1. MnFeAl2 (Fm-3m): rev-vdW-DF2+SOC net moment per formula unit 2.59 μB
2. Mn2AlAs (P21): DFT-r2SCAN (remark: another spin order may be lower) magnetic moment 4.76 μB per formula unit